Calculated properties

DFT (r2SCAN) predicts that Mg$_2$CoH$_6$ [Fm-3m, no. 225] has a mass density of 2.95 g cm⁻³, a cohesive energy E$_c$ of 2.70 eV atom⁻¹ and a density of states at the Fermi level of 0.12 per eV per atom.
In experiments on SrHfO3 (perovskite), the density is 7.74 g/cm³ (from unit-cell volume). DFT (r2SCAN) gives SrHfO$_3$ [P4/mbm, no. 127] a mass density of 7.61 g cm⁻³, a formation energy with respect to competing phases of 13 meV per atom and a cohesive energy E$_c$ of 6.97 eV atom⁻¹.
r2SCAN+rVV10 predicts that AuSbTe [C2/m] has a mass density of 9.56 g cm⁻³, a formation energy with respect to competing phases of 21 meV per atom, a cohesive energy E$_c$ of 3.13 eV atom⁻¹ and a density of states at the Fermi level of 0.30 per eV per atom.
DFT (r2SCAN) predicts that Ta$_4$CoSi [P4/mcc, no. 124] has a mass density of 14.22 g cm⁻³, a cohesive energy E$_c$ of 7.28 eV atom⁻¹ and a density of states at the Fermi level of 0.71 per eV per atom.
DFT-PBE gives TmPt$_2$Sn [P6$_3$/mmc, no. 194] a mass density of 13.97 g cm⁻³, a formation energy with respect to competing phases of -17 meV per atom and a density of states at the Fermi level of 0.45 per eV per atom.
r2SCAN+U gives LiCu$_9$Fe$_{10}$O$_{20}$ [P2/m, no. 10] a mass density of 5.29 g cm⁻³ and a formation energy with respect to competing phases of 37 meV per atom.
DFT (r2SCAN) predicts that Hg$_4$OF$_6$ [P4$_2$/nmc, no. 137] has a mass density of 9.23 g cm⁻³, a formation energy with respect to competing phases of 2 meV per atom and a cohesive energy E$_c$ of 2.31 eV atom⁻¹.
r2SCAN+rVV10 predicts that NaCaP [Pnma, no. 62] has a mass density of 2.31 g cm⁻³ and a cohesive energy E$_c$ of 3.28 eV atom⁻¹.
DFT (r2SCAN) gives Sr$_5$Sn$_2$P$_6$ [Pbam, no. 55] a mass density of 4.06 g cm⁻³, a formation energy with respect to competing phases of 14 meV per atom and a cohesive energy E$_c$ of 3.78 eV atom⁻¹.
DFT (r2SCAN) gives Y$_3$Sc$_2$Al$_5$B$_{20}$ [Cmmm, no. 65] a mass density of 3.98 g cm⁻³, a cohesive energy E$_c$ of 5.94 eV atom⁻¹ and a density of states at the Fermi level of 0.116 per eV per atom.
r2SCAN+rVV10 predicts that TlNiBr$_3$ [P6$_3$/mmc, no. 194] has a mass density of 6.35 g cm⁻³, a formation energy with respect to competing phases of 34 meV per atom and a cohesive energy E$_c$ of 3.11 eV atom⁻¹.
r2SCAN+rVV10 gives NiTl [P6/mmm, no. 191] a mass density of 12.29 g cm⁻³, a formation energy with respect to competing phases of 106 meV per atom, a cohesive energy E$_c$ of 3.53 eV atom⁻¹ and a density of states at the Fermi level of 0.50 per eV per atom.
DFT (r2SCAN) gives CaSiH [R-3m, no. 166] a mass density of 2.15 g cm⁻³, a cohesive energy E$_c$ of 3.56 eV atom⁻¹ and a density of states at the Fermi level of 0.129 per eV per atom.
DFT (r2SCAN) predicts that Tl2PdCl4 [P4/mmm] has a mass density of 5.04 g cm⁻³, a formation energy with respect to competing phases of -8 meV per atom and a cohesive energy E$_c$ of 2.93 eV atom⁻¹.
DFT-PBE predicts that MgAg$_2$Ga [Fm-3m, no. 225] has a mass density of 7.29 g cm⁻³, a formation energy with respect to competing phases of 0 meV per atom, a cohesive energy E$_c$ of 2.45 eV atom⁻¹ and a density of states at the Fermi level of 0.23 per eV per atom.
DFT (r2SCAN) predicts that LaYMg$_2$Co$_4$ [Pmm2, no. 25] has a mass density of 5.56 g cm⁻³, a cohesive energy E$_c$ of 3.86 eV atom⁻¹ and a density of states at the Fermi level of 0.57 per eV per atom.
DFT (r2SCAN) gives Fe$_5$Si$_2$P [I4/mcm, no. 140] a mass density of 6.59 g cm⁻³, a formation energy with respect to competing phases of 158 meV per atom, a cohesive energy E$_c$ of 4.63 eV atom⁻¹ and a density of states at the Fermi level of 0.61 per eV per atom.
DFT (r2SCAN) gives Pt2Ni2FeTh [#51] a mass density of 13.78 g cm⁻³, a formation energy with respect to competing phases of 51 meV per atom, a cohesive energy E$_c$ of 5.89 eV atom⁻¹ and a density of states at the Fermi level of 0.58 per eV per atom.
In the lab, TaSi2 (P6222) shows a density of 9.08 g/cm³. DFT-PBE gives C40 TaSi$_2$ a mass density of 8.95 g cm⁻³, a formation energy with respect to competing phases of -151 meV per atom, a cohesive energy E$_c$ of 6.23 eV atom⁻¹ and a density of states at the Fermi level of 0.36 per eV per atom.
r2SCAN+U predicts that CrTi$_2$O$_5$ [Cc, no. 9] has a mass density of 4.48 g cm⁻³.
In the lab, VAs (Pnma) shows a density of 6.28 g/cm³. DFT-PBEsol gives VAs [P63/mmc] a mass density of 7.155 g cm⁻³, a nearest-neighbor distance averaged over all atoms of 2.472 Å, an a-axis lattice constant of 3.214 Å, a cell length c of 6.529 Å and an average of the 6 shortest interatomic distances from the As site of 2.472 Å.
r2SCAN+rVV10 predicts that Cs$_2$AgBiCl$_6$ double perovskite has a mass density of 4.29 g cm⁻³, a formation energy with respect to competing phases of -18 meV per atom and a cohesive energy E$_c$ of 3.16 eV atom⁻¹.
DFT (r2SCAN) predicts that BaHg$_2$Sn$_2$ [I4/mmm, no. 139] has a mass density of 8.56 g cm⁻³, a formation energy with respect to competing phases of 14 meV per atom, a cohesive energy E$_c$ of 2.35 eV atom⁻¹ and a density of states at the Fermi level of 0.22 per eV per atom.
Experiment gives PdH (Fm-3m) a cohesive energy of 3.29 eV per atom. DFT (r2SCAN) predicts that PdH [R3m] has a mass density of 10.22 g cm⁻³, a formation energy with respect to competing phases of 49 meV per atom, a cohesive energy E$_c$ of 3.28 eV atom⁻¹ and a density of states at the Fermi level of 0.22 per eV per atom.